Crystal	Space group	System	Functional	Remark	Result
Al3Ru2	I4/mmm	-	HSE03	-	average volume per atom 13 Å3/atom
PdBa2H4	Pnma	-	r2SCAN	-	frequency of the highest polar LO mode 1333 cm-1
TlNa4Br5	Immm	-	r2SCAN+rVV10	-	E above hull 32 meV atom⁻¹; cohesion energy 3.03 eV atom⁻¹; D_calc 4.11 g/cm3; SOC-corrected formation energy -1.581 eV atom⁻¹
AuIr2Y6Te3	C2/m	-	r2SCAN+rVV10	-	ε′(633 nm) 3.3; imaginary dielectric function ε2(633 nm) 4.8
MnBr4	C2/c	-	r2SCAN+U+rVV10	-	formation energy from the elements -0.6 eV atom⁻¹
CdI2-type SiS2	-	electrons	HSE06 + SOC	-	maximum power factor divided by relaxation time at room temperature 29 ×10¹⁰ W/(m K² s); maximum power factor divided by relaxation time at 600 K 66 ×10¹⁰ W/(m K² s); maximum power factor divided by relaxation time at 900 K 100 ×10¹⁰ W/(m K² s)
IrNiGe2	Pmn2_1	-	r2SCAN	-	per-atom electron population of the occupied Ni(3d) states 8.9; occupied Ni 3d band center relative to the Fermi level -2.22 eV; per-atom electron population of the occupied Ir(5d) states 8.1; occupied Ir 5d band center relative to the Fermi level -3.43 eV; per-atom electron population of the occupied Ge(4s) states 1.5; occupied Ge 4s band center relative to the Fermi level -9.29 eV
MnCs2F6	Fm-3m	-	r2SCAN+U	-	electron band mass 7.40 m_e
SrCaPBr	R3m	-	mBEEF	-	calculated smallest valence-to-conduction band gap at the same k-point 2.444 eV
C22H17P	P21	-	r2SCAN+rVV10	-	E above hull 175 meV atom⁻¹; cohesion energy 5.28 eV atom⁻¹; D_calc 1.36 g/cm3
Al3CuTi2	P6_3/mmc	-	PET-OMat-S (machine-learned potential)	without LO-TO splitting	top zone-centre optical mode 509 cm-1
Co2Fe7	P-3m1	+1.5% equibiaxial strain in (0001)	r2SCAN	-	N(E) within ~0.2 eV of EF 0.369 states/eV per atom; spin polarization near the Fermi level -32.90 %; largest on-site spin moment 2.843 μ_B
antifluorite Ir2P (100) on top of tetragonal SrS2 (001)	-	-	r2SCAN+rVV10	-	minimum atom–atom distance between film and substrate 2.25 Å; interface dipole barrier 0.02 eV
InGa4As5	I-4m2	-	PBEsol	-	lowest zone-center optical phonon frequency (negative if imaginary) 47.55 cm-1; average lattice thermal conductivity at room temperature 17.48 W m⁻¹ K⁻¹; κL (⊥ c, 300 K) 20.21 W m⁻¹ K⁻¹; orientation-averaged phonon thermal conductivity at room temperature for isotopically pure material 17.65 W m⁻¹ K⁻¹
ZrHfCa3O7	I4mm	keeping the Ca3HfTiO7 lattice	G0W0+BSE	-	binding energy Eb of the lowest-energy direct exciton 0.560 eV; n at 589 nm including e–h interaction 1.968
BaInGeF	P4/nmm	-	r2SCAN+rVV10	-	absolute value of the nuclear quadrupole coupling constant of indium 101 MHz; position of the highest-frequency peak in the indium NQR spectrum 16.8 MHz; electric field gradient Vzz at F -0.19 ×10²¹ V/m²; EFG asymmetry parameter η at the F site 0.00
ordered Mg0.5Cd0.5Te	Pmc2_1	-	r2SCAN	-	average volume per atom 35 Å3/atom
AuPdHf	C2/m	-	r2SCAN	-	ε2^inter(3 eV) 15; ε2^inter(5 eV) 15
Zn2Si2AsP3 (100)	C2	half a layer of AsP termination above ZnSi	r2SCAN	-	avg. surface energy γs 1.16 J/m²; bulk CBM minus lowest unoccupied surface-state energy 0.61 eV; tensile surface stress averaged over both faces and all in-plane directions 1.5 N/m
Sn3Rh2CoMg3	P-62m	-	r2SCAN	-	N(EF) including spin-orbit coupling 0.43 per eV per atom
Ni2Mn3	P4/mmm	-	r2SCAN	-	magnetization M 1.9 μB/atom
Au2NiAl	P4/mmm	-	r2SCAN	-	calculated energy gap 0.0 eV
MgCoMn3O8	R-3m	-	r2SCAN+U shifted to the HSE06 gap	-	long-wavelength limit of the optical refractive index n∞ 2.29; high-frequency relative permittivity 5.26; 589 nm refractive index 2.45; long-wavelength refractive-index anisotropy 0.256; birefringence Δn at 589 nm 0.313; photon energy hν at the 1 per micron onset of direct absorption 2.64 eV
inverse spinel Ga2MgO4	Imma	Mg-site Li	r2SCAN with HSE06 band edges	further charges may be stable	(0/-1) CTL above the VBM 1.55 eV; (0/-1) CTL below the CBM 3.00 eV
PdCdRbBr6	C2	-	r2SCAN+rVV10	-	electron band mass 15.00 m_e
BiFrS2	R-3m	-	r2SCAN+rVV10	-	VB1–VB2 splitting 0.65 eV
AuSrGe	P-6m2	-	r2SCAN	-	unscreened Drude plasma energy 4.72 eV; minimum unscreened plasma energy over polarizations 3.71 eV; lowest plasmon excitation energy 3.16 eV; photon-energy span of the clear window above the plasmon 0.00 eV; −ε1/ε2 at 633 nm 0.55; solar absorptance at zero transmittance 48 %
ZnSrPBr	R-3m	-	r2SCAN+rVV10	-	Bader volume averaged over Sr sites 18.4 Å^3; Bader volume averaged over Zn sites 14.8 Å^3; Bader volume averaged over P sites 28.5 Å^3; Bader volume averaged over Br sites 40.2 Å^3
Ag2SrO2	I4_1/amd	spin-paired calculation	r2SCAN	-	D_calc 6.68 g/cm3; cohesion energy 3.92 eV atom⁻¹
Ru3La2Ge	R-3m	-	r2SCAN	-	elastic stiffness constant C11 174 GPa; elastic stiffness constant C12 111 GPa; elastic stiffness constant C13 108 GPa; elastic stiffness constant C33 226 GPa; elastic stiffness constant C44 25.9 GPa; elastic stiffness constant C14 1.8 GPa
Zn2Sr2As3	C2/m	T = 300 K	r2SCAN	-	a-axis lattice thermal conductivity 1.9 W m⁻¹ K⁻¹; κ_lat (b axis) 2.9 W m⁻¹ K⁻¹; c-axis phonon thermal conductivity kph 2.0 W m⁻¹ K⁻¹
ordered Ga0.25Al1.75O3	R-3	-	r2SCAN	-	self-trapped electron level depth 2.49 eV; EST (electron) 0.56 eV